When TiO₂ (space group Pnma) is calculated with r²SCAN, the lowest optical phonon at the zone centre (negative if imaginary) is 60.33 cm⁻¹, the mean lattice thermal conductivity at 300 K is 8.503 W/(m K) and the mean lattice thermal conductivity at 300 K with a single isotope of each element is 8.538 W/(m K). Measurements on TiO2 (phase not stated) find a thermal conductivity of 0.09 W/(cm K) (273 K).
When CaLaSbTe (space group R3m) is calculated with r2SCAN+rVV10, the quadrupole coupling size (La) is 6.07 MHz, the highest NQR line (La) is 1.30 MHz, the field gradient Vzz (Sb) is 2.57 ×10²¹ V/m², the field gradient's asymmetry (Sb) is 0.00, the quadrupole coupling size (Sb) is 33.8 MHz and the highest NQR line (Sb) is 10.1 MHz.
We ran r2SCAN+rVV10 on GeSeS (space group Pmm2) and found that its field gradient Vzz (Ge) is -0.52 ×10²¹ V/m², its field gradient's asymmetry (Ge) is 0.45, its quadrupole coupling size (Ge) is 2.49 MHz, its highest NQR line (Ge) is 0.407 MHz, its field gradient Vzz (Se) is -49.2 ×10²¹ V/m² and its field gradient's asymmetry (Se) is 0.33.
When a N_O center in tetragonal double perovskite Ba₂YTaO₆ (site 4e at 0 0 0.26) is calculated with DD-RSH-CAM (remark: further charges may be stable), the transition level above valence band (0/-1) is 2.88 eV and the transition level below conduction band (0/-1) is 3.44 eV.
We ran r²SCAN on BaAt₂O₇H₂ (space group C2/c) and found that its nearest neighbours (O–H) is 0.98 Å, its nearest neighbours (At–O) is 1.92 Å and its nearest neighbours (Ba–O) is 2.66 Å.
We ran r2SCAN+rVV10 on CuHg2AlSe4 (space group I-4) and found that its shear modulus is 20 GPa and its Young's modulus is 54 GPa.
When BaV13O18 (space group P1) is calculated with r2SCAN+U, the other spins edge below the valence band top is 0.18 eV and the other spins edge above the conduction band bottom is 0.06 eV.
We ran r2SCAN+rVV10 on CsRbBe2Br6 (space group C2/c) and found that its volume is 36.9 Å³/atom.